GGA-PBEsol run on Ta8Nb3 (space group C2/m, no. 12) finished: volume of the unit cell (22 atoms) = 387.8 Å³, volume per atom = 17.63 Å³
r²SCAN+rVV10 run on BrCl (space group P-1, no. 2) finished: volume of the unit cell (Z = 10) = 579.4 Å³, volume per atom = 28.97 Å³
r²SCAN run on Hf3GeO8 (space group I-42m) finished: volume of the unit cell (24 atoms) = 259.4 Å³
r²SCAN run on LiMgInMo3O12 (space group P-1, no. 2) finished: volume of the unit cell (Z = 2) = 532.8 Å³, volume per atom = 14.80 Å³
r²SCAN run on NiMn2Cr2O8 (space group Imm2) finished: volume of the unit cell = 275.9 Å³, number of atoms in the cell = 26
r²SCAN run on Ga2PSb (space group Cm) finished: volume of the unit cell = 387.2 Å³, number of formula units Z = 4
GGA-PBEsol run on HfTi2CuAu2Al3 (space group Amm2) finished: volume of the unit cell (Z = 2) = 294.5 Å³
GGA-PBEsol run on Pb6SnSSe6 (space group R3m, no. 160) finished: volume of the unit cell (hexagonal axes) = 1164 Å³, number of formula units Z = 3, volume per atom = 27.71 Å³
PET-OMat-S (machine-learned potential) run on Ga6PSb2As3 (space group P1, no. 1) finished: volume of the unit cell = 302.7 Å³, number of formula units Z = 1, volume per atom = 25.22 Å³
N12-SX run on Rb4CdP2 (space group R-3m, no. 166) finished: volume of the unit cell (hexagonal axes, Z = 3) = 839.3 Å³
r²SCAN+rVV10 run on KLa2CuTe6 (space group C2/c, no. 15) finished: volume of the unit cell = 1346 Å³, number of atoms in the cell = 40
GGA-PBEsol run on AlSc2InN4 (space group P4/mmm, no. 123) finished: volume of the unit cell = 88.09 Å³, number of atoms in the cell = 8
HSE06 run on VAg3 (space group Pm-3m) finished: volume of the unit cell = 71.16 Å³, number of atoms in the cell = 4
OFR2 run on MgMnPt4Au2N2 (space group I4/mmm, no. 139) (remark: not the ground state) finished: volume of the unit cell (20 atoms) = 279.6 Å³
r²SCAN run on CaGe (space group Cmcm, no. 63) finished: volume of the unit cell (8 atoms) = 197.0 Å³, volume per atom = 24.62 Å³
r²SCAN run on HfPtSi (space group P63mc) finished: volume of the unit cell (Z = 2) = 101.2 Å³, volume per atom = 16.86 Å³